{"compound": "PtTe2 monolayer on a Zn (10-10) electrode", "method": "r²SCAN+rVV10", "change of vacuum level on adding the sheet [eV]": 0.162}